We ran r2SCAN+rVV10 on SmLa$_{2}$Na$_{3}$S$_{6}$ [C2/m] and found that its La-site V$_{zz}$ is 4.80 ×10²¹ V/m², its η$_{Q}$(La) is 0.06, its absolute value of eQV_zz/h at the lanthanum nucleus is 23.9 MHz and its highest zero-field quadrupole resonance frequency of the La nuclei is 5.12 MHz.

We ran DFT (r2SCAN) on Ba2CaMg3Sn4 [P-4m2] and found that its Ba-site V$_{zz}$ is 3.89 ×10²¹ V/m², its η$_{Q}$(Ba) is 0.71, its absolute value of eQV_zz/h at the barium nucleus is 22.2 MHz, its highest zero-field quadrupole resonance frequency of the Ba nuclei is 12.0 MHz, its Ca-site V$_{zz}$ is -0.69 ×10²¹ V/m² and its η$_{Q}$(Ca) is 0.00.

When Mg$_{17}$LaCa [R3m] is calculated with DFT (r2SCAN), the Ca-site V$_{zz}$ is 0.16 ×10²¹ V/m², the η$_{Q}$(Ca) is 0.00, the absolute value of eQV_zz/h at the calcium nucleus is 0.162 MHz, the highest zero-field quadrupole resonance frequency of the Ca nuclei is 0.035 MHz, the La-site V$_{zz}$ is 0.58 ×10²¹ V/m² and the η$_{Q}$(La) is 0.00.

We ran DFT (r2SCAN) on Cr3Ni2Rh3 [Immm] and found that its Ni-site V$_{zz}$ is -0.47 ×10²¹ V/m², its η$_{Q}$(Ni) is 0.56, its absolute value of eQV_zz/h at the nickel nucleus is 1.84 MHz and its highest zero-field quadrupole resonance frequency of the Ni nuclei is 0.966 MHz.

When lead hydroxyiodide (Pb(OH)I) [Pnma] is calculated with DFT (r2SCAN), the Pb-site V$_{zz}$ is -13.3 ×10²¹ V/m², the η$_{Q}$(Pb) is 0.77, the O-site V$_{zz}$ is 10.4 ×10²¹ V/m², the η$_{Q}$(O) is 0.06, the absolute value of eQV_zz/h at the oxygen nucleus is 6.46 MHz and the highest zero-field quadrupole resonance frequency of the O nuclei is 1.94 MHz.

When Sc2CoNi [Amm2] is calculated with DFT (r2SCAN), the Co-site V$_{zz}$ is 3.37 ×10²¹ V/m², the η$_{Q}$(Co) is 0.99, the absolute value of eQV_zz/h at the cobalt nucleus is 34.2 MHz, the highest zero-field quadrupole resonance frequency of the Co nuclei is 6.56 MHz, the Ni-site V$_{zz}$ is 2.22 ×10²¹ V/m² and the η$_{Q}$(Ni) is 0.16.

We ran DFT (r2SCAN) on Na$_{2}$Mg$_{3}$(SO$_{4}$)$_{3}$(OH)$_{2}$·4H$_{2}$O [Cmc2$_{1}$] and found that its Na-site V$_{zz}$ is 1.03 ×10²¹ V/m², its η$_{Q}$(Na) is 0.72, its absolute value of eQV_zz/h at the sodium nucleus is 2.60 MHz and its highest zero-field quadrupole resonance frequency of the Na nuclei is 1.41 MHz.

We ran DFT (r2SCAN) on Ag$_{3}$As$_{2}$Se$_{4}$ [C2/c] and found that its As-site V$_{zz}$ is -12.0 ×10²¹ V/m², its η$_{Q}$(As) is 0.42, its absolute value of eQV_zz/h at the arsenic nucleus is 90.5 MHz and its highest zero-field quadrupole resonance frequency of the As nuclei is 46.6 MHz.